First-principles data

crystal; symmetry; case; method; band gap by G0W0 from HSE06 [eV]; least direct gap within one spin by G0W0 from HSE06 [eV]; splitting of the conduction edge between the spins by G0W0 from HSE06 [eV]; splitting of the valence edge between the spins by G0W0 from HSE06 [eV]
KCrS2; R-3m; start: HSE06; G₀W₀@HSE06; 3.40; 3.63; 0.18; 0.17
KCrF3; I4/mcm; start: HSE06; G₀W₀@HSE06; 5.38; 5.39; 0.00; 0.00
FeVF6; R-3, rhombohedral; start: HSE06; G₀W₀@HSE06; 4.31; 4.46; 2.09; 2.98
Mn2FeO3; C2/c, monoclinic; start: HSE06; G₀W₀@HSE06; 2.56; 2.58; 0.00; 0.00